| compound | space group | method | remark | result |
|---|---|---|---|---|
| InAuPtZr | F-43m | r2SCAN | - | nearest-neighbour Pt–In distance 2.90 Å; nearest-neighbour Zr–Au distance 2.90 Å |
| PuHg2F8 | I-4 | r2SCAN+U | - | energy above the convex hull 35 meV per atom; theoretical density 7.97 g/cc |
| Sn3Pt2Sr2 | C2/m | r2SCAN | - | B0 64 GPa |
| B2 IrAl | Pm-3m | r2SCAN | - | B0 252 GPa |
| AlCu2Pd5 | Pbam | r2SCAN | - | bare Drude plasma energy 4.56 eV; unscreened plasma energy (minimum over polarisation directions) 4.19 eV; plasmonic quality factor −ε1/ε2 at 633 nm 0.48; solar absorptivity of the opaque material 34 %; visible light transmittance of a 10 nm film 27 %; hyperbolic bandwidth 0.00 eV |
| Zr3P | P42/n | r2SCAN | - | C16 -3.0 GPa |
| GaCo7 | I4/mmm | HSEsol | - | magnetic moment per atom 1.57 μ_B/atom |
| In11Se16 | P-4m2 | r2SCAN+rVV10 | metallic, and in good metals electrons carry most of the heat | bulk modulus divided by modulus of rigidity 3.22; longitudinal sound velocity 3.40 km s⁻¹; shear wave velocity 1.59 km s⁻¹; vm 1.79 km s⁻¹; Debye temperature θD 178 K; lower limit of lattice thermal conductivity 0.41 W m⁻¹ K⁻¹ |